First-principles data

According to hybrid DFT (HSE06), the point defect O_i in alpha-Y2TiO5 has a (+/0) level relative to the valence band maximum of 0.01 eV, a (+/0) level's depth below the conduction band minimum of 5.17 eV, a (0/2-) level relative to the valence band maximum of 2.63 eV and a (0/2-) level's depth below the conduction band minimum of 2.55 eV.
At the r²SCAN+rVV10 with HSE06 band edges level, Tb on Cu's site in Cu2SiTe3 (Cc) (site 4a at 0 0.09 0) (remark: further charges may be stable; 4f levels left out) shows a (2+/0) level relative to the valence band maximum of 0.26 eV and a (2+/0) level's depth below the conduction band minimum of 0.61 eV.
According to hybrid DFT (HSE06), the point defect Va_O in monoclinic RbTaO3 (atomic position 4i: 0.12, 0, 0.45) has a (2+/+) level relative to the valence band maximum of 3.84 eV, a (2+/+) level's depth below the conduction band minimum of 1.30 eV, a (+/0) level relative to the valence band maximum of 4.11 eV and a (+/0) level's depth below the conduction band minimum of 1.02 eV.
According to DD-RSH-CAM, the point defect Nb_Ti in Ba3Ti2O7 (Fmm2) (remark: further charges may be stable) has a (+/0) level relative to the valence band maximum of 4.21 eV.
According to hybrid DFT (HSE06), Cl on Se's site in In6Se7 (P21/m) (site 2e at 0.83 0.25 0.97) (remark: further charges may be stable) has a (+/0) level relative to the valence band maximum of 0.31 eV and a (+/0) level's depth below the conduction band minimum of 0.00 eV.
According to DFT (r2SCAN), the (Y_Ge–Hf_Ge) defect complex in α-quartz GeO2 (remark: Hf_Ge–Y_Ge(0) is lower with its parts further apart; Hf_Ge–Y_Ge(-1) is lower with its parts further apart) has a (0/-) level relative to the valence band maximum of 1.36 eV.
At the r²SCAN with HSE06 band edges level, the point defect O_i in Hf3SiO8 (I-42m) shows a (2+/+) level relative to the valence band maximum of 0.22 eV, a (2+/+) level's depth below the conduction band minimum of 6.10 eV, a (+/0) level relative to the valence band maximum of 1.09 eV, a (+/0) level's depth below the conduction band minimum of 5.22 eV, a (0/2-) level relative to the valence band maximum of 2.48 eV and a (0/2-) level's depth below the conduction band minimum of 3.84 eV.
According to r²SCAN+rVV10 with HSE06 band edges, the point defect O_Se in TeSe5 (C2) (4c position, (x, y, z) = (0.11, 0.62, 0.82)) has a (0/2-) level relative to the valence band maximum of 0.82 eV and a (0/2-) level's depth below the conduction band minimum of 0.56 eV.
According to DD-RSH-CAM, the point defect Al_Sc in ScAlO3 perovskite (Pnma) has a (2+/0) level relative to the valence band maximum of 1.48 eV and a (2+/0) level's depth below the conduction band minimum of 6.75 eV.
At the hybrid DFT (HSE06) level, N on O's site next to interstitial H in cubic Sc2O3 (Ia-3) (remark: N_O–H_i(+5) may not be converged) shows a (5+/3+) level relative to the valence band maximum of 1.09 eV and a (5+/3+) level's depth below the conduction band minimum of 4.61 eV.
At the PBE0 level, the point defect H_i in CaF2 (Fm-3m) shows a (+/-) level relative to the valence band maximum of 6.43 eV.
According to r²SCAN with HSE06 band edges, the point defect F_O in CsNO2 (P3121) (remark: further charges may be stable) has a (+/0) level relative to the valence band maximum of 0.94 eV and a (+/0) level's depth below the conduction band minimum of 3.36 eV.